Calculated properties

At the r2SCAN+DMFT at 600 K with a fixed double counting level, C5 Fe12 Mo12 (No. 216) (double counting: fixed, bands: r2scan, kelvin: 600) shows a spectral weight on magnetic ions normalised to the total at the poorer edge of the DMFT energy gap, assigned 0 if there is no gap or a broad band sets it of 0.00 %.
At the r2SCAN+DMFT at 600 K with a fixed double counting level, Ti₂MnC₂H (No. 129) (double counting: fixed, bands: r2scan, kelvin: 600) shows a spectral weight on magnetic ions normalised to the total at the poorer edge of the DMFT energy gap, assigned 0 if there is no gap or a broad band sets it of 0.00 %.
At the PBEsol+DMFT at 600 K with a fixed double counting level, Ni5P4 (P63mc) shows a spectral weight on magnetic ions normalised to the total at the poorer edge of the DMFT energy gap, assigned 0 if there is no gap or a broad band sets it of 0.00 %.
At the r2SCAN+DMFT at 600 K with a fixed double counting level, Ga2 La3 O24 Sr5 V6 (No. 8) (double counting: fixed, bands: r2scan, kelvin: 600) shows a spectral weight on magnetic ions normalised to the total at the poorer edge of the DMFT energy gap, assigned 0 if there is no gap or a broad band sets it of 0.00 %.
At the r2SCAN+DMFT at 600 K with no U on the anions and a fixed double counting level, Ca1 N1 Ni1 (No. 131) (double counting: fixed, bands: r2scan, kelvin: 600) shows a spectral weight on magnetic ions normalised to the total at the poorer edge of the DMFT energy gap, assigned 0 if there is no gap or a broad band sets it of 0.00 %.
According to r2SCAN+DMFT at 600 K, VB2O4 (C2/c) (double counting: following, bands: r2scan, kelvin: 600) has a spectral weight on magnetic ions normalised to the total at the poorer edge of the DMFT energy gap, assigned 0 if there is no gap or a broad band sets it of 94 %.
According to r2SCAN+DMFT at 600 K with a fixed double counting, LaCrSe3 (Pnma) has a spectral weight on magnetic ions normalised to the total at the poorer edge of the DMFT energy gap, assigned 0 if there is no gap or a broad band sets it of 11 % and a mean persistent Cr moment (DMFT) of 3.24 μB.
At the PBEsol+DMFT at 600 K with a fixed double counting level, Mn3Pd12Cd (P4/mmm) shows a spectral weight on magnetic ions normalised to the total at the poorer edge of the DMFT energy gap, assigned 0 if there is no gap or a broad band sets it of 0.00 %.